r2SCAN+SOC predicts that Zr4AlC2As (P-6m2) has a conventional cell volume of 135.7 Å³ and a number of formula units Z of 1.

r²SCAN predicts that TiRhGa (P6_3/mmc) has a cell volume V of 87.00 Å³ and a number of atoms in the cell of 6.

MACE-MPA-0+D3(BJ) (machine-learned potential) gives Cs2Sn2STe2 (C2/m) a unit cell volume (14 atoms) of 551.3 Å³ and a volume per atom of 39.38 Å³.

r²SCAN predicts that Mg2Rh3Si (R-3m) has a cell volume V (hexagonal axes) of 274.3 Å³ and a number of formula units Z of 3.

vdW-DF3-opt2 gives SnIn2S2Te2 (R3m) a volume of the conventional unit cell (hexagonal axes) of 563.4 Å³ and a number of formula units Z of 3.

PET-OMAD-S (machine-learned potential) gives Ti5Se3S (Cm) a cell volume of 308.6 Å³ and a number of formula units Z of 2.

r²SCAN gives Nd3TaO7 (Cmcm) a unit cell volume (44 atoms) of 631.8 Å³ and a volume per atom of 14.36 Å³.

MACE-MPA-0 (machine-learned potential) gives CeCu2Ge2 (I4/mmm) a volume of the unit cell of 176.7 Å³, a number of formula units Z of 2 and a volume per atom of 17.67 Å³.